First-principles data

- Ce₂CoIn₈ (space group P4/mmm): r²SCAN unscreened intraband plasma energy 3.03 eV, lowest principal unscreened plasma frequency 2.23 eV, lowest-energy plasmon 12.34 eV, plasmonic figure of merit −ε′/ε″ at 633 nm 0.27, solar absorptivity of the opaque material 37 %, luminous transmittance of a 10 nm thick film 20 %
- WMo₈ (space group I4/mmm): r²SCAN unscreened intraband plasma energy 8.13 eV, lowest principal unscreened plasma frequency 8.07 eV, lowest-energy plasmon 11.13 eV, solar absorptivity of the opaque material 34 %, luminous transmittance of a 10 nm thick film 14 %, width of the hyperbolic region 0.00 eV
- W3Pt2N (space group P4132): r²SCAN unscreened intraband plasma energy 1.48 eV, solar absorptivity of the opaque material 38 %, luminous transmittance of a 10 nm thick film 14 %, absorptive part ε2 of the interband dielectric function averaged from 800 to 2500 nm 58
- MgCuSn (space group P6̄2m): r²SCAN unscreened intraband plasma energy 6.21 eV, lowest principal unscreened plasma frequency 4.92 eV, lowest-energy plasmon 13.48 eV, plasmonic figure of merit −ε′/ε″ at 633 nm 0.23, solar absorptivity of the opaque material 28 %, luminous transmittance of a 10 nm thick film 16 %